Calculated properties

r2SCAN run on TmCuSn (space group P63/mmc) finished: K0 = 80 GPa
r2SCAN run on Cu2Ba2TeSF2 (space group P4mm, No. 99) finished: K0 = 58 GPa
r²SCAN+U run on V6SrO11 (space group Cmcm, No. 63) (remark: In frozen waves, with the same functional and other k-points, the mode nearest to the one at 644i cm⁻¹ lies at 509i, so that frequency is doubtful; In frozen waves, with the same functional and other k-points, the mode nearest to the one at 613i cm⁻¹ lies at 509i, so that frequency is doubtful; In frozen waves, with the same functional and other k-points, the mode nearest to the one at 311i cm⁻¹ lies at 245i, so that frequency is doubtful; In frozen waves, with the same functional and other k-points, the mode nearest to the one at 309i cm⁻¹ lies at 245i, so that frequency is doubtful) finished: K0 = 197 GPa